{"compound": "Ti5WC5", "space_group": "C2/m", "method": "r2SCAN", "remark": "metallic, and in good metals electrons carry most of the heat", "bulk-to-shear modulus ratio": 1.44, "v_l [km s⁻¹]": 8.49, "transverse sound velocity [km s⁻¹]": 5.10, "mean sound velocity v_m [km s⁻¹]": 5.64, "characteristic Debye temperature Θ [K]": 755, "minimum lattice thermal conductivity κ_min [W/m-K]": 2.1}